crystal & symmetry & theory & remark & result \\
\hline
GdZn2RuN16H32Cl8 & P2/m & r2SCAN+rVV10 & the magnetic order is undecided & magnetic moment per formula unit 7.71 μB \\
cadmium manganese telluride (CdMnTe$_2$) & No. 6 & PBE0 & - & magnetic moment 0.00 μB/formula unit \\
As$_2$FeAlO$_6$ & No. 25 & r2SCAN+rVV10 & another spin order may be lower & net magnetic moment 5.0 μB/formula unit \\
Hf-Mn-Pt compound HfMnPt$_6$ & No. 225 & DFT-r2SCAN & - & net magnetic moment 0.00 μB/formula unit \\
barium indium antimonide (BaInSb) & No. 62 & r2SCAN+rVV10 & - & total magnetic moment per formula unit 0.00 μB \\
Ag2Ba9S8 & R-3m & DFT-PBE & - & total magnetic moment per formula unit 0.00 μB \\
Ag2HgSiTeS3 & Cm & DFT-r2SCAN & - & magnetic moment per formula unit 0.00 μB \\
La3Si2 & P4/mbm & DFT-PBEsol & - & total magnetic moment 0.00 μB/formula unit \\